[HSE12s] tetragonal Sr₃In₂O₅Se (P4/mmm): elastic constant C33 = 105.1 GPa, elastic constant C44 = 19.41 GPa, VRH Poisson's ratio = 0.346, polycrystalline P-wave velocity = 4.820 km s⁻¹, shear sound speed (polycrystalline) = 2.341 km s⁻¹, elastic Debye temperature θD = 303.5 K
[r²SCAN] CrPdAu2 (P4/mmm): volume = 16.3 Å^3/atom
[r²SCAN] orthorhombic SrSn₅ (Immm): unscreened free-carrier plasma energy ħω_p = 6.04 eV, lowest bare plasma energy over all polarisations = 3.82 eV, first (lowest) plasmon energy = 12.84 eV, LSPR quality factor −ε′/ε″ (λ = 633 nm) = 0.96, absorptance averaged over the solar spectrum in the opaque limit = 25 %, daylight transmittance of a 10 nm film = 21 %
[r²SCAN] monoclinic Sc₂Pd₂Zn₃ (C2/m): plasma frequency ωp = 4.45 eV, Fermi velocity vF (rms) = 4.94 ×10⁵ m/s, ρ·λ = 13.1 ×10⁻¹⁶ Ω m², minimum plasma frequency = 3.63 eV, ħω_p (max) = 5.13 eV, resistivity–mean free path product along the best axis = 10.4 ×10⁻¹⁶ Ω m²
[r²SCAN+SOC] PrAuSn (P63mc) (remark: The undoped crystal's own electrons and holes change the coefficient by 10 μV/K or more up to 10²⁰ per cm³ at 300 K, up to 10²⁰ at 600 K and up to 10²⁰ at 900 K, and the second set's often at heavier doping and lower temperature too. Those values, of which some even have their sign reversed, hang on the overlap, and on giving electrons and holes the same relaxation time. r2SCAN can close a real gap. In the DFT code and without spin-orbit coupling, HSE06 gives these bands no gap): Seebeck coefficient S of the undoped material at 300 K = -19 μV/K, Seebeck coefficient S of the undoped material at 600 K = -19 μV/K, Seebeck coefficient S of the undoped material at 900 K = -20 μV/K
[HSE] orthorhombic Ni₃V₂O₈ (Cmce), Ni 2p3/2: core-electron binding energy (CEBE) measured from the VB top = 851.37 eV
[r²SCAN] Sc5Si2Te (I4/mcm): plasma frequency ωp = 2.13 eV, Fermi velocity vF (rms) = 2.16 ×10⁵ m/s, ρ·λ = 25.7 ×10⁻¹⁶ Ω m², minimum plasma frequency = 1.95 eV, ħω_p (max) = 2.21 eV, resistivity–mean free path product along the best axis = 24.7 ×10⁻¹⁶ Ω m²
[vdW-DF3-opt1] Cu9Al4 (P-43m), neutral Al vacancy (11-fold site), 52-atom cell, Al-rich (remark: doubtful): ΔEf = 2.22 eV
[r²SCAN] ZnPtF6 (R-3): εs = 5.5
[GGA-PBEsol] AgInSn3 (C2/m), (001) surface, 17.4 Å film: mean density of states in a window of roughly ±0.2 eV centred on EF = 0.490 states/eV per atom
[r²SCAN with HSE06 band edges] tetragonal Li₄UO₅ (I4/m), tantalum substituting for uranium: 300 K emission peak width (FWHM) for capture of a CBM electron by the 0 charge state = 0.70 eV
[HSE06 with r²SCAN's spin-orbit shift] PtSeS/WSTe vdW heterojunction (remark: unreliable, as it has next to no gap): computed Eg(WSTe) = 1.65 eV, computed Eg(PtSeS) = 2.11 eV
[r²SCAN] orthorhombic PbCd₂SnS₄ (Pmmm): density = 6.161 g/cm³, mean NN distance = 2.819 angstrom, cell length a = 4.009 angstrom, unit cell dimension b = 5.677 angstrom, c lattice constant = 8.040 angstrom, average S-site bond length (6 nearest neighbors) = 2.839 angstrom
[HSE] rhombohedral GaAl₃O₆ (0001) surface (R3̄), terminated by Al over 3 O, Al and Al, from the bulk band edges: surface electron affinity = 0.97 eV
[HSE] wurtzite-derived ZnSiN₂, vanadium substituting for silicon, 1/8 substitution: substitution energy = 1.22 eV
[r²SCAN] monoclinic Sr₂ScSbO₆ (C2/m): n(Sc 3d) per atom summed over filled states = 1.3, centroid of the occupied Sc 3d PDOS (E_VBM = 0) = -2.53 eV, n(Sb 5s) per atom summed over filled states = 0.6, centroid of the occupied Sb 5s PDOS (E_VBM = 0) = -7.43 eV, n(Sb 5p) per atom summed over filled states = 1.1, centroid of the occupied Sb 5p PDOS (E_VBM = 0) = -4.26 eV